Computed values

At the r2SCAN level, TiZr2Pb3O9 in Cm shows a computed E_g (nonpolar reference) of 2.95 eV.